formula & symmetry & method & result \\
\hline
ferropseudobrookite (FeTi$_{2}$O$_{5}$) & - & r2SCAN+U & volume of the conventional unit cell 371.8 Å³; number of atoms in the cell 32 \\
HfAg & P4/nmm & MACE-MPA-0 (a learned potential that was trained on PBE), at its own relaxed structure and not DFT's & volume of the conventional unit cell 77.56 Å³; number of formula units Z 2; volume per atom 19.39 Å³ \\
trigonal Cs$_{3}$Mn$_{2}$GeCl$_{9}$ & #164 & r2SCAN+rVV10 & volume of the conventional unit cell (Z = 1) 404.7 Å³ \\
Ti2ReO6 & Pbcn & r²SCAN & volume of the conventional unit cell (36 atoms) 376.6 Å³ \\